Computed values

| formula | space group | functional | result |
|---|---|---|---|
| tetragonal Ir6RuV | P4/mmm | MACE-MPA-0 (machine-learned potential) | cell volume (Z = 1) 113.8 Å³ |
| tetragonal Sc2Sb | P4/nmm | HSE06 hybrid DFT | cell volume (Z = 2) 138.2 Å³ |